First-principles data

rhombohedral KScO$_2$ (space group R$\bar{3}$m) was studied in r2SCAN, where its cell volume (hexagonal axes) equals 163.8 Å³ and its number of atoms in the cell equals 12. orthorhombic IrAlS (space group Pmn2$_1$) was studied in MACE-MPA-0 (machine-learned potential), where its cell volume (6 atoms) equals 99.25 Å³. tetragonal Heusler Rh$_2$MnSb was studied in PBE, where its cell volume equals 124.1 Å³, its number of formula units Z equals 2 and its volume per atom equals 15.51 Å³. V12RhAl3 (space group Pmmm) was studied in r2SCAN, where its cell volume (Z = 1) equals 216.8 Å³ and its volume per atom equals 13.55 Å³. Within MACE-MPA-0 (machine-learned potential), monoclinic Ni$_5$Si$_2$ (space group C2/c) is found to have a cell volume (Z = 4) of 311.0 Å³. Within r2SCAN, Co3SnSi (space group P4/nmm) is found to have a cell volume (80 atoms) of 1144 Å³. cubic SrTiO3 (space group Pm-3m) was studied in SevenNet-0 (machine-learned potential), where its cell volume (5 atoms) equals 61.35 Å³. orthorhombic BaAl$_2$Te$_4$ (space group Cccm) was studied in r2SCAN+rVV10, where its cell volume (Z = 4) equals 986.4 Å³ and its volume per atom equals 35.23 Å³.